Computed values

SbGa3Se4S2 (space group Cm) by DFT-PBEsol -> unit-cell volume 502.7 Å³, number of formula units Z 2
cubic Ca3InO (space group Pm-3m) by SevenNet-0 (machine-learned potential) -> unit-cell volume 115.4 Å³, number of formula units Z 1
cubic Fe3Ga (space group Pm-3n) by DFT-r2SCAN -> conventional cell volume 98.64 Å³, number of atoms in the cell 8
trigonal Cu2Ga2Ge (space group P-3m1) by DFT-HSE06 -> unit cell volume 79.85 Å³, number of formula units Z 1, volume per atom 15.97 Å³
orthorhombic CsLi2Cl3 (space group Immm) by PBEsol+D3(BJ) -> unit cell volume 269.7 Å³, number of formula units Z 2
trigonal Na2BaO2 (space group P-3m1) by BEEF-vdW -> unit cell volume 87.94 Å³, number of formula units Z 1
TaNbS (space group P4/nmm) by optB86b-vdW -> volume of the unit cell (6 atoms) 100.8 Å³
orthorhombic BiPO4 (space group Cmcm) by DFT-PBEsol -> unit cell volume (24 atoms) 319.2 Å³